First-principles data

formula	symmetry	method	result
RbCeAgS3	Cmcm	HSE06	calculated E_g^dir 2.08 eV; calculated SOC-corrected band gap 1.77 eV; calculated direct band gap with SOC 1.93 eV
KAcPtO3	C2/m	HSE06	calculated E_g^dir 2.77 eV; calculated SOC-corrected band gap 2.16 eV; calculated direct band gap with SOC 2.76 eV
corundum-type Ti2O3	-	HSE06	calculated E_g^dir 1.85 eV
Cs2Ag3ZrF12	C2	HSE06	calculated E_g^dir 2.73 eV
RbMg(CO3)2	C2/c	HSE06	calculated E_g^dir 0.19 eV
Ca4CdF10	R-3m	r2SCAN	calculated E_g^dir 5.80 eV
GdSbSiO6	P312	HSE06	calculated E_g^dir 6.02 eV; calculated SOC-corrected band gap 5.74 eV
C17H14BrNO4	P-1	HSE06	calculated E_g^dir 3.93 eV; calculated SOC-corrected band gap 3.91 eV
InGeO3	P-31m	GW (G0W0@r2SCAN)	calculated E_g^dir 3.76 eV; quasiparticle renormalization factor Z at the VBM 0.78; quasiparticle weight at the conduction band minimum 0.82; calculated SOC-corrected band gap 3.52 eV; calculated direct band gap with SOC 3.76 eV
Zr3WN6	Cmc21	HSE06	calculated E_g^dir 2.94 eV; calculated SOC-corrected band gap 2.59 eV; calculated direct band gap with SOC 2.93 eV
GdTa6Cl18	R-3	HSE06	calculated E_g^dir 1.84 eV; calculated SOC-corrected band gap 0.63 eV
Cs6WP4	P63mc	r2SCAN+rVV10	calculated E_g^dir 0.74 eV; calculated SOC-corrected band gap 0.60 eV